DFT results

Compound  Symmetry  Functional  Remark  Result
Hf6CuZn5  Immm, No. 71  r²SCAN  -  unit-cell volume (24 atoms) 420.0 Å³
Li3Nd3Sb4  I-43d, No. 220  r2SCAN+rVV10  -  unit cell volume 961.6 Å³; number of atoms in the cell 40; volume per atom 24.04 Å³
MoSSe  P-6m2  optB88-vdW  -  unit-cell volume 118.5 Å³; number of atoms in the cell 6; volume per atom 19.75 Å³
IrCuAl2  P6_3mc, No. 186  GGA-PBEsol  -  cell volume V (Z = 2) 115.3 Å³
szomolnokite (FeSO4·H2O)  C2/c, No. 15  PBEsol, at 300 K with vibrations, on the crystal relaxed again in that  -  cell volume V (36 atoms) 365.8 Å³
Pd13Be11Ga2  Cmmm  GGA-PBEsol  -  unit-cell volume (52 atoms) 599.0 Å³
In2HgTe2  P2_1/m, No. 11  PET-OMAD-S (machine-learned potential)  -  unit cell volume (Z = 2) 295.5 Å³
VW  Cmmm, No. 65  GGA-PBE  -  cell volume (4 atoms) 59.18 Å³
K2NpGeSe4  P2/m, No. 10  r2SCAN+rVV10  -  unit cell volume (8 atoms) 226.3 Å³
NaPb2HoO6  Pmc21  r²SCAN  -  volume of the unit cell 267.6 Å³; number of atoms in the cell 20
NaAu  Pm-3m, No. 221  r²SCAN  -  volume of the unit cell 41.58 Å³; number of atoms in the cell 2; volume per atom 20.79 Å³
Ge3Si2C  Cm, No. 8  GGA-PBEsol  -  cell volume (Z = 2) 210.9 Å³
Pb5SnSe6  P-3m1, No. 164  HSE  -  unit-cell volume (12 atoms) 347.9 Å³
Sr2Ce2Ge2O  I4/mmm, No. 139  r²SCAN  -  cell volume V 385.6 Å³; number of formula units Z 2
Ba2GeTe4  P21/m  SCAN+rVV10  -  unit-cell volume 530.1 Å³; number of atoms in the cell 14
Hg2SSe  P6_3mc, No. 186  Stillinger-Weber (force field)  -  conventional cell volume 212.5 Å³; number of formula units Z 2; volume per atom 26.57 Å³
TiW2O6  P2_1/c, No. 14  r²SCAN  -  cell volume V 387.4 Å³; number of atoms in the cell 36; volume per atom 10.76 Å³
LaMo2Si2C  P4/mmm, No. 123  PET-OMAD-S (machine-learned potential)  -  volume of the conventional unit cell (Z = 1) 95.98 Å³
Hf2Co  P-3m1, No. 164  HSE  doubtful  unit cell volume 107.1 Å³; number of formula units Z 2
rock-salt LaTe  Fm-3m, No. 225  PET-OMAD-S (machine-learned potential)  -  cell volume (Z = 4) 260.8 Å³
Ba2Sr2BeO5  C2/m  r²SCAN  -  unit cell volume 656.8 Å³; number of formula units Z 4
L12 TaRh3  Pm-3m, No. 221  WC  -  unit cell volume (Z = 1) 57.35 Å³; volume per atom 14.34 Å³
RbBiO3  Pm-3m  r2SCAN+rVV10  -  volume of the unit cell (Z = 1) 75.60 Å³
hexagonal MgB2  -  HSE  -  unit-cell volume 28.56 Å³; number of formula units Z 1